DFT results

Crystal, Symmetry, Theory, Minimum direct energy gap less the fundamental gap with the dielectric-dependent hybrid DD-r²SCANH [eV]
ZrPtSn, F-43m, DD-r2SCANH with spin-orbit coupling, 0.97
Ba2CdP2, "Cmc21, orthorhombic", DD-r2SCANH with spin-orbit coupling, 0.00